{"compound": "rock-salt calcium sulfide", "space_group": "Fm-3m", "method": "GW (G0W0@PBE)", "theoretical direct gap E_g,dir [eV]": 4.962, "lab value": "smallest direct gap 5.3 eV"}
{"compound": "zinc-blende aluminum phosphide", "space_group": "F-43m", "system": "(110) surface plane, thickness t = 3.9 Å", "method": "r2SCAN meta-GGA", "theoretical direct gap E_g,dir [eV]": 2.897, "lab value": "bulk AlP (cubic, F-43m): smallest direct gap 3.6 eV (4.2 K, at Γ point)"}
{"compound": "Zn4CdSnO6", "space_group": "R3", "method": "HSE06@PBE", "theoretical direct gap E_g,dir [eV]": 2.696}
{"compound": "ilmenite sodium bismuthate", "system": "at p = 1.5 GPa", "method": "HSE06@PBE", "theoretical direct gap E_g,dir [eV]": 2.592}
{"compound": "rock-salt barium selenide", "space_group": "Fm-3m", "system": "-1% isotropic strain within the (001) plane", "method": "HSE06@PBE", "theoretical direct gap E_g,dir [eV]": 2.891, "lab value": "unstrained BaSe (NaCl structure, Fm-3m): smallest direct gap 3.66 eV (2 K, at X)"}
{"compound": "rubidium aluminate (RbAlO2)", "space_group": "Pna2_1", "system": "-3% isotropic strain within the (001) plane", "method": "GGA-PBE", "theoretical direct gap E_g,dir [eV]": 3.955}
{"compound": "molybdenum disulphide (MoS2)", "system": "sheet, bilayer, parallel stacking, S above a hollow site", "method": "HSEsol", "theoretical direct gap E_g,dir [eV]": 2.323}
{"compound": "Ga3PAs2", "space_group": "P3m1", "method": "PBE0@PBE", "theoretical direct gap E_g,dir [eV]": 2.358}
{"compound": "zinc oxide (ZnO)", "system": "-1% uniaxial deformation along [0001]", "method": "HSE06@PBE", "theoretical direct gap E_g,dir [eV]": 2.598, "lab value": "unstrained ZnO (wurtzite, P63mc): band gap 3.37 eV (bulk)"}
{"compound": "NaHF2", "space_group": "R-3m", "system": "at 2 GPa", "method": "GGA-PBEsol", "theoretical direct gap E_g,dir [eV]": 7.283}
{"compound": "wurtzite zinc sulphide", "space_group": "P6_3mc", "system": "(0001) biaxial strain, ε_∥ = -3%, ε_⊥ = 0", "method": "HSE06@PBE", "theoretical direct gap E_g,dir [eV]": 3.669, "lab value": "unstrained ZnS (2H, P63mc): band gap 3.91 eV (2 K, gap at Gamma)"}
{"compound": "CdS", "space_group": "P63/mmc", "method": "GGA-PBEsol", "theoretical direct gap E_g,dir [eV]": 0.593, "lab value": "CdS (wurtzite, P63mc): band gap 2.41 eV (300 K)"}